Calculated properties

Compound, Space group, Method, Result
Fe₃Ge₂, R3̄m, r2SCAN, G-modulus 66.1 GPa; tensile modulus 168 GPa; lateral contraction ratio ν 0.27; ρ_calc 7.53 g cm⁻³; bulk modulus 123 GPa; elastic anisotropy (universal index) 1.0
Ba₃Nb₂O₇, I4/mmm, r2SCAN, G-modulus 70 GPa; tensile modulus 179 GPa
Ca₃La₃Ni₄, Amm2, r2SCAN, G-modulus 11.4 GPa; tensile modulus 31.2 GPa; lateral contraction ratio ν 0.37; ρ_calc 5.14 g cm⁻³; bulk modulus 39.7 GPa; elastic anisotropy (universal index) 1.9
CaAuInGa, Amm2, r2SCAN, G-modulus 37.9 GPa; tensile modulus 95.9 GPa; lateral contraction ratio ν 0.26; ρ_calc 8.10 g cm⁻³; bulk modulus 67.3 GPa; elastic anisotropy (universal index) 0.45
Zr₅Ru₃, P4/mmm, r2SCAN, G-modulus 71.1 GPa; tensile modulus 185 GPa; lateral contraction ratio ν 0.30; ρ_calc 8.48 g cm⁻³; bulk modulus 154 GPa; elastic anisotropy (universal index) 0.31
Sc₃P₂Te, P6₃/mmc, r2SCAN, G-modulus 63 GPa; tensile modulus 153 GPa
SnPO₄, C2, r2SCAN, G-modulus 28 GPa; tensile modulus 66 GPa